| compound | symmetry | case | theory | remark | result |
|---|---|---|---|---|---|
| HfO2 | Pca21 | Na on Hf's site | r2SCAN with HSE06 band edges | further charges may be stable | transition level above valence band (-2/-3) 1.48 eV; transition level below conduction band (-2/-3) 4.60 eV |
| tetragonal Li2TlAsS4 | I-42m | - | MVS | - | hole mass (harmonic mean over directions) 0.770 m_e |
| TaPd6Cu | P4/mmm | - | DFT (r2SCAN) | - | reflectance (450 nm) 64 %; reflectance (550 nm) 63 %; reflectance (633 nm) 60 %; reflectance (650 nm) 61 % |
| V4WMn3 | P4/mmm | - | DFT (r2SCAN) | - | log moment slope with log volume 2.19; hydrostatic bulk modulus 114 GPa |
| Mg2PtGa | P63/mmc | - | DFT (r2SCAN) | - | volume 17.7 Å³ per atom |
| hexagonal lutetium copper iron oxide Lu2CuFeO5 | P-6m2 | - | r2SCAN+U | - | calculated least direct gap 1.77 eV |
| monoclinic Li2Mo(PO4)2 | Cc | - | r2SCAN+U | - | net moment 0.15 μB per atom |
| rhombohedral LiCa3SbO6 | R-3c | - | DFT (r2SCAN) | - | quadrupole coupling size (Ca) 1.33 MHz; highest NQR line (Ca) 0.269 MHz; field gradient Vzz (Sb) -0.135 ×10²¹ V/m²; field gradient's asymmetry (Sb) 0.00; quadrupole coupling size (Sb) 1.78 MHz; highest NQR line (Sb) 0.533 MHz |
| monoclinic lanthanum copper oxide La2Cu2O5 | Cc | - | r2SCAN+U | - | mean Bader charge (La) 2.14 e; mean Bader charge (Cu) 1.12 e; mean Bader charge (O) -1.30 e |
| a-(SiO2)0.87(K2O)0.13 | - | - | r2SCAN+rVV10 | a learned potential made the glass | Cahill-Pohl minimum thermal conductivity at 300 K 0.85 W/(m K); Cahill-Pohl minimum thermal conductivity at high temperature 0.93 W/(m K); longitudinal speed of sound 4.85 km/s; transverse speed of sound 2.85 km/s |
| orthorhombic cesium rubidium chloride CsRb2Cl3 | Immm | - | hybrid DFT (HSE06) | - | calculated least direct gap 6.27 eV; calculated band gap with spin-orbit coupling 6.21 eV |
| tetragonal silver aluminum tin selenide AgAlSnSe4 | I-4 | - | DFT (PBEsol) | - | calculated smallest direct gap 0.979 eV |
| orthorhombic Hf-Zn compound Hf2Zn3 | Cmcm | - | DFT (PBEsol) | - | elastic Debye temperature 323.7 K |
| NaMg2AlS4 | I-42m | - | DFT (PBEsol) | - | lowest optical phonon at the zone centre (negative if imaginary) 106.3 cm⁻¹; mean electronic relative permittivity 4.123; mean lattice thermal conductivity at 300 K 5.226 W/(m K); lattice thermal conductivity across the c axis at 300 K 5.387 W/(m K); lattice thermal conductivity along the c axis at 300 K 4.903 W/(m K); mean lattice thermal conductivity at 300 K with a single isotope of each element 5.264 W/(m K) |
| orthorhombic Ti-Rh-Cu-Al compound Ti3Rh2Cu2Al | Pmm2 | (001)-plane biaxial strain: +0.8% | DFT (r2SCAN) | - | longest distance from Ti to its first shell of neighbours 3.120 Å; strain normal to the (001) plane -1.192 % |
| orthorhombic Cu-Au-Al compound Cu3Au3Al2 | Pmmm | - | DFT (r2SCAN) | - | absorption of a small sphere in water (400 to 700 nm) 23 μm²/μm³; absorption of a small sphere in water (700 to 1350 nm) 2.3 μm²/μm³ |
| rhombohedral Na2MnGeBr6 | R3 | - | r2SCAN+U+rVV10 | - | nearest neighbours (Mn–Br) 2.64 Å; nearest neighbours (Ge–Br) 2.73 Å; nearest neighbours (Na–Br) 2.86 Å |
| hexagonal zinc oxide ZnO | P6_3mc | Cl(O) defect, on the 2b lattice site, (x, y, z) = (1/3, 2/3, 0.29) | hybrid DFT (HSE06) | - | transition level above valence band (+1/0) 2.41 eV; transition level below conduction band (+1/0) 0.03 eV |
| rhombohedral calcium lanthanum niobium oxide Ca2LaNbO6 | R3 | V(O) defect, 9b (0.07, 0.67, 0.28) | DD-RSH-CAM | further charges may be stable | transition level above valence band (+2/+1) 4.35 eV; transition level below conduction band (+2/+1) 2.33 eV; transition level above valence band (+1/0) 5.07 eV; transition level below conduction band (+1/0) 1.61 eV |
| rhombohedral HfTiCSe | R3m | - | DFT (r2SCAN) | - | wavelength (dip in reflectance) 480 nm; reflectance (dip in reflectance) 33 % |
| orthorhombic La-Ru-Zn compound La3Ru3Zn8 | Immm | - | DFT (r2SCAN) | - | interband ε2 (3 eV) 11; interband ε2 (5 eV) 6.0 |
| orthorhombic SnBiAsS | Pmm2 | - | r2SCAN+rVV10 | - | states at the Fermi level 0.063 per eV per atom |
| monoclinic gallium aluminum selenide GaAlSe3(010) | Cc | top layer half a plane of Ga2Se2, then AlSe2 | r2SCAN+rVV10 | - | calculated gap at face 1.99 eV |
| tetragonal zirconium silicide Zr2Si | I4/mcm | (001)-plane biaxial strain: +1.6% | AM05 | - | lowest optical phonon at the zone centre (negative if imaginary) 146.2 cm⁻¹ |
| β-Si3N4 | P63/m | O on N's site next to Si on N's site | DFT (r2SCAN) | - | binding energy (positive if they attract) (O_N(+1) + Si_N(+1) → O_N–Si_N(+2)) -0.68 eV; binding energy (positive if they attract) (O_N(+1) + Si_N(-1) → O_N–Si_N(0)) 0.74 eV |
| B33 HfPt | - | - | DFT (r2SCAN) | - | bulk modulus 190 GPa |
| GdF3 | Pnma | - | DFT (r2SCAN) | - | effective density of valence states at 300 K 1.3e+21 per cm³; distance to the next valence band of its spin 0.00 eV; distance to the valence top of the other spin 0.16 eV |
| gamma-Zn3(PO4)2 | P2_1/c | - | DFT (r2SCAN) | - | field gradient Vzz (P) -0.88 ×10²¹ V/m²; field gradient's asymmetry (P) 0.54 |
| orthorhombic CsPbBr3 | Pnma | - | r2SCAN+rVV10 | - | electron mass (along b) 0.30 m_e; electron mass (along a) 1.4 m_e; electron mass (along c) 9.9 m_e |
| orthorhombic lanthanum platinum silicide La3PtSi3 | Imm2 | - | DFT (r2SCAN) | - | nearest neighbours (Pt–Si) 2.38 Å; nearest neighbours (Si–Si) 2.51 Å; nearest neighbours (La–Pt) 3.13 Å; nearest neighbours (La–Si) 3.15 Å |
| hexagonal barium antimonide BaSb | P-6m2 | - | SG4 | doubtful: the gap is so narrow that the bands may be crossed or inverted | calculated smallest direct gap 0.814 eV |
| tetragonal Sc-Ni-Pd compound ScNi2Pd | P4/mmm | - | DFT (r2SCAN) | - | log moment slope with log volume 1.32; hydrostatic bulk modulus 160 GPa |